DFT results

ZnInGaSe4 (space group I-4) by r2SCAN's bands and phonons, by Fröhlich's formula -> Fröhlich coupling α of the more strongly coupled carrier, with r2SCAN's phonons 0.90